Calculated properties

| Formula | Symmetry | System | Functional | Remark | (+1/+3) level relative to the valence band maximum [eV] | (+1/+3) level's depth below the conduction band minimum [eV] | (-1/+1) level relative to the valence band maximum [eV] | (-1/+1) level's depth below the conduction band minimum [eV] |
|---|---|---|---|---|---|---|---|---|
| PmPr$_2$Cs$_3$S$_6$ | C2/m, no. 12 | substitutional Mg impurity at the Pm site (MgPm) | r²SCAN+rVV10 with HSE06 band edges | further charges may be stable; 4f levels left out | 0.55 | 2.45 | 0.80 | 2.20 |